First-principles data

With r2SCAN with independent particles and HSE06's gap, where absorption reaches 1 per μm, we obtain for NbBO4 [I41/amd, tetragonal] (remark: by direct transitions alone, 0.21 eV above the indirect gap) a threshold energy hν for an absorption coefficient of 1 per micron of 4.45 eV. Experimentally, UOSe (P4/nmm) has a density of 10.4 g/cm³ (tetragonal). Calculations on UOSe [P4/nmm, tetragonal] with r²SCAN yield a ρ of 10.22 g/cc and an E_coh per atom of 6.30 eV per atom.